PBEsol gives HfSnGe2O8 (Imm2) a volume of the conventional unit cell (Z = 2) of 262.4 Å³.
r2SCAN predicts that ordered Sn₂.₂₅Ge₀.₇₅O₄ (#21) has a unit cell volume of 851.5 Å³, a number of atoms in the cell of 56 and a volume per atom of 15.21 Å³.
MACE-MPA-0 (machine-learned potential) predicts that CoCu3Sn6 (P3m1) has a conventional cell volume (10 atoms) of 206.0 Å³.
PET-MAD-S 1.6 (machine-learned potential) gives Ag₂SiTe₃ (#8) a unit-cell volume of 741.9 Å³ and a number of atoms in the cell of 24.
r²SCAN+rVV10 gives Sn₂NbS₂Se₄ (#156) a volume of the conventional unit cell of 215.1 Å³ and a number of formula units Z of 1.
MACE-MPA-0 (machine-learned potential) gives CrN (P63/mmc) a cell volume V (Z = 2) of 32.85 Å³ and a volume per atom of 8.213 Å³.
HSE06 predicts that SnCdS₂ (#12) has a volume of the unit cell (Z = 4) of 359.6 Å³.
r²SCAN+rVV10 predicts that Ba₄S₃I₂ (#12) has a unit-cell volume (18 atoms) of 711.2 Å³.